{"compound": "rock-salt ScSb", "space_group": "Fm-3m", "system": "(100) surface, ending in ScSb over ScSb", "method": "r²SCAN+rVV10", "surface energy [J m-2]": 0.75}